DFT results

When Cs2CoNpO6 in I4/mmm is calculated with r²SCAN+U, the total spin moment is 0.00 μB per formula unit.

When KB3Se5 in P21, monoclinic is calculated with r²SCAN+rVV10, the total spin moment is 0.00 μB per formula unit.

When BaPb2(CO3)2F2 in R-3m, rhombohedral is calculated with r²SCAN+rVV10, the total spin moment is 0.00 μB per formula unit.

When the Hf-Pb compound Hf2Pb in I4/mmm, tetragonal is calculated with DFT (PBEsol), the total spin moment is 0.00 μB per formula unit.

We ran HSE06 hybrid DFT on the cadmium rhodium fluoride CdRhF6 in R-3, rhombohedral and found that its total spin moment is 1.00 μB per formula unit.

When TiW2O8 in C2/c is calculated with HSE06 hybrid DFT, the total spin moment is 0.00 μB per formula unit.

When Cs2Au3Sn in Pmma is calculated with r2SCAN meta-GGA, the total spin moment is 0.00 μB per formula unit.

When Ba20Ga5Ir7O44 in Pm is calculated with r2SCAN meta-GGA, the total spin moment is 0.00 μB per formula unit.

When sodium tetrachlorozincate in I-42d, tetragonal is calculated with r²SCAN+rVV10, the total spin moment is 0.00 μB per formula unit.

We ran r2SCAN meta-GGA on the Zr-Co-Ga compound ZrCo4Ga in F-43m, cubic and found that its total spin moment is 6.39 μB per formula unit.

We ran DFT (PBE) on the Er-Rh-Pb compound ErRhPb in P-62m, hexagonal (remark: 4f moments left out) and found that its total spin moment is 0.00 μB per formula unit.

We ran r2SCAN meta-GGA on IrO2 in P42/mnm and found that its total spin moment is 0.00 μB per formula unit.

We ran r2SCAN meta-GGA on the barium vanadium selenide Ba2V2Se5 in Pbam, orthorhombic and found that its total spin moment is 0.00 μB per formula unit.

When the zinc iron indium oxide ZnFeInO4 in P21/m, monoclinic is calculated with r²SCAN+U, the total spin moment is 0.00 μB per formula unit.

When the manganese gallium aluminum boride Mn4GaAlB4 in C2/m, monoclinic is calculated with DFT-LDA (remark: another spin order may be lower), the total spin moment is 1.24 μB per formula unit.

We ran HSEsol on the bismuth magnesium telluride Bi4MgTe7 in P-3m1, trigonal and found that its total spin moment is 0.00 μB per formula unit.

When cerium fluorosulfide in P4/nmm, tetragonal is calculated with DFT (PBEsol), the total spin moment is 0.91 μB per formula unit.

We ran HSE06 hybrid DFT on the yttrium silver selenide YAgSe2 in P212121, orthorhombic and found that its total spin moment is 0.00 μB per formula unit.

When rubidium dichloroiodide in R-3m, rhombohedral is calculated with r2SCAN meta-GGA, the total spin moment is 0.00 μB per formula unit.

We ran r2SCAN meta-GGA on the potassium barium platinum phosphide K2BaPt3P3 in P-6m2, hexagonal and found that its total spin moment is 0.00 μB per formula unit.

When the hafnium tin oxide HfSnO3 in Amm2, orthorhombic is calculated with r²SCAN+rVV10, the total spin moment is 0.00 μB per formula unit.

When the Fe-Ni-Pt-In compound Fe3Ni3Pt8In2 in Fmm2, orthorhombic is calculated with r²SCAN+rVV10 (remark: another spin order may be lower), the total spin moment is 14.37 μB per formula unit.

When L12 Ni3Fe is calculated with r2SCAN meta-GGA, the total spin moment is 5.31 μB per formula unit.

We ran r2SCAN meta-GGA on NaPO3NH3 in P63 and found that its total spin moment is 0.00 μB per formula unit.

When the Mo-Co-Fe compound MoCoFe2 in P4/mmm, tetragonal is calculated with DFT (PBEsol) (remark: another spin order may be lower), the total spin moment is 0.96 μB per formula unit.

When Pu4SeS3 in Pm-3m, cubic is calculated with HSE06 hybrid DFT (remark: another spin order may be lower), the total spin moment is 22.85 μB per formula unit.

We ran DFT (PBE) on TbNiIn in P-62m (remark: 4f moments left out) and found that its total spin moment is 0.00 μB per formula unit.

When Dy3Mg13 in Pm-3m is calculated with DFT (PBEsol) (remark: 4f moments left out), the total spin moment is 0.00 μB per formula unit.

When BaSr2CoSi2O8 in P-3m1, trigonal is calculated with PBEsol+U+SOC (remark: another spin order may be lower), the total spin moment is 3.00 μB per formula unit.

We ran r2SCAN meta-GGA on the Mo-Fe-Co compound MoFe2Co2 in P-1, triclinic (remark: another spin order may be lower) and found that its total spin moment is 8.61 μB per formula unit.

When Sc5Si2Te in I4/mcm, tetragonal is calculated with r2SCAN meta-GGA, the total spin moment is 3.1 μB per formula unit.

When the Ba-La-Ga compound Ba3La5Ga12 in P-6m2, hexagonal is calculated with r²SCAN+rVV10, the total spin moment is 1.24 μB per formula unit.